Computed values

film of V3Pd on 3C-SiC (001) by r2SCAN => γ_int 1.70 J/m^2
film of Zr on InP (001) by r2SCAN => γ_int -2.11 J/m^2
Ti2AlN on α-Ga2O3(0001) by r2SCAN => γ_int -4.22 J/m^2
TiZn3 on ZnO(0001) by r2SCAN => γ_int -1.33 J/m^2
film of Ga on ZnTe (110) by r2SCAN => γ_int 0.658 J/m^2
film of Nb3Os on 4H-SiC (0001) by r2SCAN => γ_int 1.71 J/m^2
film of Rh2Sb on GaN (000-1) by r2SCAN => γ_int 1.28 J/m^2
film of LaSn3 on AlP (110) by r2SCAN => γ_int 0.53 J/m^2
film of Na on BeTe (110) by r2SCAN => γ_int -2.01 J/m^2
film of Y3Si5 on Si (001), with segregated S by r2SCAN => γ_int 0.59 J/m^2
film of Pt2Si on CdSe (0001) by r2SCAN => γ_int 1.20 J/m^2
film of ZrRh3 on 3C-SiC (110) by r2SCAN => γ_int 1.52 J/m^2
YNi3 on 4H-SiC(0001) by r2SCAN => γ_int 1.00 J/m^2
film of NbC on BeTe (110) by r2SCAN => γ_int 1.22 J/m^2
film of Ti3Pt5 on SiGe (001) by r2SCAN => γ_int 0.56 J/m^2
film of TaPt2 on CdTe (001) by r2SCAN => γ_int 1.21 J/m^2
film of Pd on ZnTe (001) by r2SCAN => γ_int -0.0909 J/m^2
film of ZrOs2 on ZnO (0001) by r2SCAN => γ_int -1.99 J/m^2
film of InBi on ZnO (000-1) by r2SCAN => γ_int 0.74 J/m^2
Tb on Cd2SeTe(001) by r2SCAN => γ_int -2.81 J/m^2
film of CoSn2 on F-terminated diamond (001) by r2SCAN => γ_int -3.87 J/m^2
Pd2Si on AlAs(110) by r2SCAN => γ_int 1.04 J/m^2
Pd2Si on SiGe(110) by r2SCAN => γ_int 1.00 J/m^2
film of ZrSi on CdTe (001) by r2SCAN => γ_int 0.74 J/m^2
Sr on O-terminated diamond(110) by r2SCAN => γ_int -1.25 J/m^2
ZrSi on AlP(110) by r2SCAN => γ_int 0.00 J/m^2
film of ZrSi2 on 3C-SiC (001) by r2SCAN => γ_int 2.14 J/m^2
film of LaNi3 on GaSb (001) by r2SCAN => γ_int -0.72 J/m^2
film of CaSi on Si (111) by r2SCAN => γ_int 0.702 J/m^2
film of AuGa on Si (111) by r2SCAN => γ_int 0.47 J/m^2
film of NiAs on InGaP2 (110) by r2SCAN => γ_int 0.748 J/m^2
film of RhO2 on AlGaN2 (10-10) by r2SCAN => γ_int -0.97 J/m^2